Task: estimate the DFT-r2SCAN result for BeCaSnSiP4 (I-4).
Answer: volume of the unit cell (Z = 2) 355.7 Å³

Task: estimate the r2SCAN+rVV10 result for Ra3Zr2S7 (I4/mmm).
Answer: volume of the unit cell (24 atoms) 659.0 Å³

Q: What does DFT-PBEsol give for PtCoO2 delafossite?
A: The volume of the unit cell (hexagonal axes) is 120.8 Å³ and the number of atoms in the cell is 12.

Task: estimate the DFT-PBEsol result for Ta2PdSi2 (P4/mbm).
Answer: volume of the unit cell (10 atoms) 148.9 Å³

Q: What does DFT-r2SCAN give for Co2PtNiSi4 (Amm2)?
A: The volume of the unit cell is 191.4 Å³, the number of formula units Z is 2 and the volume per atom is 11.96 Å³.

Q: What does DFT-HSE06 give for HfTiB4 (Pmmm)?
A: The volume of the unit cell (6 atoms) is 55.07 Å³.

Q: What does MACE-MPA-0 (machine-learned potential) give for UCoSn (P-62m)?
A: The volume of the unit cell is 172.7 Å³ and the number of formula units Z is 3.

Task: estimate the BLYP result for Hf2BSe (P63/mmc).
Answer: volume of the unit cell (Z = 2) 142.1 Å³ and volume per atom 17.76 Å³

Task: estimate the OFR2 result for HfTiN (P4/nmm).
Answer: volume of the unit cell (Z = 2) 80.79 Å³ and volume per atom 13.46 Å³

Task: estimate the PET-OMat-S (machine-learned potential) result for BaSr3Pd (Pm-3m).
Answer: volume of the unit cell 235.7 Å³ and number of formula units Z 1

Task: estimate the rVV10 result for InClBr2 (P1).
Answer: volume of the unit cell (Z = 2) 241.5 Å³

Task: estimate the EAM (force field) result for ordered Mo0.5W2.5Co (P-4m2).
Answer: volume of the unit cell 124.7 Å³, number of atoms in the cell 8 and volume per atom 15.59 Å³

Task: estimate the DFT-PBEsol result for γ-CsPbI3 (Pnma).
Answer: volume of the unit cell 876.0 Å³ and number of formula units Z 4

Q: What does DFT-PBE give for Lu3Ni2Si3 (Cmcm)?
A: The volume of the unit cell (Z = 4) is 551.0 Å³.

Task: estimate the SevenNet-l3i5 (machine-learned potential) result for Ba2ScSe4 (I4/mmm).
Answer: volume of the unit cell 446.1 Å³ and number of formula units Z 2

Q: What does PET-MAD-S 1.6 (machine-learned potential) give for Cu3AuIn8 (P422)?
A: The volume of the unit cell (Z = 1) is 241.2 Å³ and the volume per atom is 20.10 Å³.